Simulation summary

crystal & symmetry & theory & volume of the unit cell (4 atoms) [Å³] \\
\hline
zinc telluride & P6$_3$/mmc, no. 194 & AM05 & 91.61 \\